| Formula | Symmetry | System | Functional | Ir IS vs. Ir metal [mm/s] |
|---|---|---|---|---|
| Ti3NiIr2ZnAl2 | Amm2 | iridium-193 Mössbauer spectra | r2SCAN | 1.54 |
| InHfIrO6 | P4_2nm | iridium-193 Mössbauer spectra | r2SCAN | -0.16 |
| Ba2RhIrGe2 | P-4m2 | iridium-193 Mössbauer spectra | r2SCAN+rVV10 | -0.22 |
| Dy7Ir2Te2 | Imm2 | iridium-193 Mössbauer spectra | r2SCAN | 2.46 |
| IrCu3Zn4 | Pmma | 193Ir Mössbauer spectrum | r2SCAN | -0.38 |
| V3IrN | Cmcm | iridium-193 Mössbauer spectra | r2SCAN | 1.72 |
| Mn3Ir | Pmmn | 193Ir Mössbauer spectrum | r2SCAN | 1.04 |
| CrRh6Ir2 | C2/m | iridium-193 Mössbauer spectra | r2SCAN | 0.85 |